Q: What does r2SCAN give for Y3RhCu2 (#164)?
A: The Rh-site V_zz is -1.54 ×10²¹ V/m², the η of the EFG at Rh is 0.00, the Cu-site V_zz is -0.09 ×10²¹ V/m², the η of the EFG at Cu is 0.00, the abs(C_Q) for Cu is 0.503 MHz and the Cu NQR frequency ν_NQR (highest line) is 0.252 MHz.

Q: What does r2SCAN+U+rVV10 give for RbCrSn2Cl8 (#2)?
A: The Rb-site V_zz is 3.89 ×10²¹ V/m², the η of the EFG at Rb is 0.54, the abs(C_Q) for Rb is 12.6 MHz, the Rb NQR frequency ν_NQR (highest line) is 6.58 MHz, the Cr-site V_zz is 1.77 ×10²¹ V/m² and the η of the EFG at Cr is 0.48.

Task: estimate the r2SCAN result for RhIr5Al6 (Cmmm).
Answer: Rh-site V_zz -1.40 ×10²¹ V/m² and η of the EFG at Rh 0.31

Task: estimate the r2SCAN+rVV10 result for Y8Bi3AsTe4 (#166).
Answer: Bi-site V_zz 2.83 ×10²¹ V/m², η of the EFG at Bi 0.77, abs(C_Q) for Bi 28.9 MHz, Bi NQR frequency ν_NQR (highest line) 4.58 MHz, As-site V_zz 1.19 ×10²¹ V/m² and η of the EFG at As 0.00